Computed values

PBEsol gives AgAl4InSe8 (P-42m, no. 111) a cell volume V of 347.3 Å³, a number of atoms in the cell of 14 and a volume per atom of 24.81 Å³.
r2SCAN predicts that Mg2Au2Ga (Immm) has a unit cell volume (10 atoms) of 187.2 Å³.
r2SCAN+U+rVV10 gives CuMoO6V (C2/m, no. 12) a cell volume (36 atoms) of 410.4 Å³.
LDA predicts that NbB2 (I41/amd) has a volume of the unit cell (12 atoms) of 107.0 Å³ and a volume per atom of 8.920 Å³.